PdTeI (space group P42/mmc) by DFT-r2SCAN -> ħΩ_p 3.9 eV, rms Fermi velocity 0.85 ×10⁶ m/s, logarithmic moment ωln of the Eliashberg function 6.7 meV, α²F(ω)/ω-weighted RMS phonon energy 8.7 meV, Eliashberg function moment 2∫ω α²F(ω) dω 45 meV², median phonon energy weighted by α²F(ω)/ω 6.3 meV